Calculated properties

| Compound | Space group | Functional | Result |
|---|---|---|---|
| LaCdPO | R-3m | r2SCAN | electron density of states mass 0.69 m_e; effective density of conduction states at 300 K 1.5e+19 per cm³; distance to the next conduction band 0.37 eV; hole mass 0.62 m_e; hole density of states mass 1.4 m_e; effective density of valence states at 300 K 4.2e+19 per cm³ |
| Sc2Se3 | P2_1/m | r²SCAN+rVV10 | electron density of states mass 3.0 m_e; effective density of conduction states at 300 K 1.3e+20 per cm³; distance to the next conduction band 0.00 eV; hole mass 0.73 m_e; hole density of states mass 0.99 m_e; effective density of valence states at 300 K 2.5e+19 per cm³ |
| double perovskite Sr2SmNbO6 | - | r2SCAN | electron density of states mass 0.91 m_e; effective density of conduction states at 300 K 2.2e+19 per cm³; distance to the next conduction band 0.08 eV; hole mass 6.2 m_e; hole density of states mass 14 m_e; effective density of valence states at 300 K 1.3e+21 per cm³ |
| Hf2FeNiBi2 | I-42d | r2SCAN | electron density of states mass 1.3 m_e; effective density of conduction states at 300 K 3.9e+19 per cm³; distance to the next conduction band 0.00 eV; hole mass 1.9 m_e; hole density of states mass 6.9 m_e; effective density of valence states at 300 K 4.6e+20 per cm³ |
| LiBi(CO3)2 | R-3 | r2SCAN | electron density of states mass 4.3 m_e; effective density of conduction states at 300 K 2.3e+20 per cm³; distance to the next conduction band 0.66 eV; hole mass 3.2 m_e; hole density of states mass 15 m_e; effective density of valence states at 300 K 1.5e+21 per cm³ |
| Rb6InP3 | P1 | r²SCAN+rVV10 | electron density of states mass 0.25 m_e; effective density of conduction states at 300 K 3.1e+18 per cm³; distance to the next conduction band 0.54 eV; hole mass 12 m_e; hole density of states mass 8.9 m_e; effective density of valence states at 300 K 6.6e+20 per cm³ |
| RbYTe2O8 | C2/c | r2SCAN | electron density of states mass 0.52 m_e; effective density of conduction states at 300 K 9.5e+18 per cm³; distance to the next conduction band 1.16 eV; hole mass 7.1 m_e; hole density of states mass 11 m_e; effective density of valence states at 300 K 8.8e+20 per cm³ |
| Na2BaCeCl8 | P2/m | r²SCAN+rVV10 | electron density of states mass 16 m_e; effective density of conduction states at 300 K 1.6e+21 per cm³; distance to the next conduction band 0.03 eV; hole mass 1.3 m_e; hole density of states mass 4.0 m_e; effective density of valence states at 300 K 2e+20 per cm³ |
| Sr2Ti6O11N2 | Cm | r2SCAN | electron density of states mass 3.8 m_e; effective density of conduction states at 300 K 1.8e+20 per cm³; distance to the next conduction band 0.21 eV; hole mass 10 m_e; hole density of states mass 8.4 m_e; effective density of valence states at 300 K 6.1e+20 per cm³ |
| Na3CePu2S6 | C2/m | r2SCAN | electron density of states mass 9.7 m_e; effective density of conduction states at 300 K 7.6e+20 per cm³; distance to the next conduction band of its spin 0.01 eV; distance to the conduction bottom of the other spin 0.99 eV; hole density of states mass 17 m_e; effective density of valence states at 300 K 1.8e+21 per cm³ |
| FeAlBr6 | Cm | r²SCAN+U+rVV10 | electron density of states mass 10 m_e; effective density of conduction states at 300 K 8.2e+20 per cm³; distance to the next conduction band of its spin 0.03 eV; hole mass 5.0 m_e; hole density of states mass 7.9 m_e; effective density of valence states at 300 K 5.5e+20 per cm³ |
| Cs3CaF7 | Cm | r2SCAN | electron density of states mass 19 m_e; effective density of conduction states at 300 K 2.1e+21 per cm³; distance to the next conduction band of its spin 0.00 eV; hole mass 31 m_e; hole density of states mass 25 m_e; effective density of valence states at 300 K 3.1e+21 per cm³ |